trigonal GeSi4C (P3m1) by MACE-MPA-0 (machine-learned potential) -> unit-cell volume (Z = 1) 104.7 Å³
orthorhombic AgCuS (Pnma) by GGA-PBEsol -> cell volume 204.0 Å³, number of atoms in the cell 12
C15 ZrV2 by GGA-PBEsol -> conventional cell volume (24 atoms) 385.2 Å³, volume per atom 16.05 Å³
monoclinic Tb11CdAuGe8Si3O42 (C2/m) by r²SCAN -> volume of the conventional unit cell 1456 Å³, number of formula units Z 2, volume per atom 11.03 Å³
orthorhombic Be2B2O5 (Imm2) by r²SCAN -> cell volume V (18 atoms) 127.1 Å³
tetragonal NbW5Mo2 (I4/mmm) by WC -> unit cell volume (Z = 2) 255.3 Å³, volume per atom 15.96 Å³
tetragonal ordered GaP0.8Sb0.2 (I-4) by GFN1-xTB (tight binding) -> cell volume V (20 atoms) 470.9 Å³, volume per atom 23.54 Å³
tetragonal CsHg4Sb3 (P4/mmm) by r²SCAN -> unit-cell volume (8 atoms) 249.3 Å³
Nb6WRh (I4/mmm) by r²SCAN -> volume of the unit cell (Z = 2) 274.6 Å³
hexagonal BaMgNH (P63mc) by r2SCAN+D3(BJ) -> cell volume V 140.5 Å³, number of formula units Z 2
rhombohedral K3Bi4Se8 (R-3m) by r2SCAN+rVV10 -> cell volume V (hexagonal axes, 45 atoms) 1413 Å³
Cd3As2O6 (C2/m) by r2SCANh -> conventional cell volume (Z = 2) 389.4 Å³
Os2CuSnSb4 (I-42m) by r²SCAN -> unit cell volume 444.8 Å³, number of atoms in the cell 16
orthorhombic Ca6As2Cl3Br3 (Pmmm) by GGA-PBEsol -> cell volume V 386.3 Å³, number of formula units Z 1
orthorhombic Co13Ni3 (Amm2) by r²SCAN -> conventional cell volume 339.8 Å³, number of formula units Z 2
monoclinic AsClF8 (C2/c) by r2SCAN+D4 -> unit-cell volume (40 atoms) 570.4 Å³, volume per atom 14.26 Å³
monoclinic MoReSe4 (P21/m) by rev-vdW-DF2 -> unit-cell volume (12 atoms) 249.8 Å³
orthorhombic ordered Cd0.5Mg0.5S0.25Te0.5Se0.25 (Amm2) by HSE -> unit cell volume (16 atoms) 478.4 Å³
rhombohedral MnBi2S2Te2 (R3m) by LDA -> unit-cell volume (hexagonal axes) 538.3 Å³, number of formula units Z 3
monoclinic Pd2Cu3 (C2/m) by r²SCAN -> volume of the unit cell 129.5 Å³, number of atoms in the cell 10, volume per atom 12.95 Å³
monoclinic Ti2Pd3 (C2/m) by GGA-PBEsol -> unit cell volume (Z = 2) 149.1 Å³
rhombohedral Mg2Zn3Te5 (R3m) by r²SCAN -> cell volume (hexagonal axes) 917.7 Å³, number of formula units Z 3
tetragonal HfNbZn6 (P4/mmm) by optB88-vdW -> volume of the conventional unit cell (8 atoms) 123.0 Å³, volume per atom 15.37 Å³
orthorhombic Cd2MgSTe2 (Imm2) by r²SCAN -> volume of the unit cell (12 atoms) 370.1 Å³